{"formula": "YAl3S6", "sg": "P2_1/c", "xc": "r²SCAN+rVV10", "magnetic moment per formula unit [μB]": 0.00}
{"formula": "Sc23ReSe24S24", "sg": "P1", "xc": "DFT-r2SCAN", "remark": "the magnetic order is undecided", "total moment μ_tot [μB per formula unit]": 2.00}
{"formula": "Li3Mn3SbO8", "sg": "C2/m", "xc": "LAK", "remark": "another spin order may be lower", "net moment per formula unit [μB]": 2.99}
{"formula": "Tm3AsS2", "sg": "Immm", "xc": "DFT-r2SCAN", "remark": "4f moments left out", "magnetic moment [μB/formula unit]": 0.00}
{"formula": "BiSb4(N2)(N3)11", "sg": "P1", "xc": "r²SCAN+rVV10", "total spin moment [μB/formula unit]": 0.00}
{"formula": "NdMn2Ge2", "sg": "I4/mmm", "xc": "DFT-r2SCAN", "remark": "4f moments left out", "total magnetic moment [μB/formula unit]": 0.00}
{"formula": "VZrS2Se2", "sg": "P-3m1", "xc": "DFT (LDA)", "remark": "another spin order may be lower", "net moment per formula unit [μB]": 0.87}
{"formula": "Cu2Cd5", "sg": "Ibam", "xc": "DFT-r2SCAN", "total magnetic moment per formula unit [μB]": 0.00}
{"formula": "Ba3BiP", "sg": "P-6m2", "xc": "r²SCANh", "magnetic moment per formula unit [μB]": 0.00}
{"formula": "NiMn2Zn", "sg": "P4/mmm", "xc": "DFT-PBE", "remark": "another spin order may be lower", "net magnetic moment [μB per formula unit]": 7.17}
{"formula": "MnGaSn", "sg": "I4mm", "xc": "HISS", "net magnetic moment [μB/formula unit]": 0.00}
{"formula": "K2MnCrO4", "sg": "Pc", "xc": "r²SCAN+U", "net moment per formula unit [μB]": 3.00}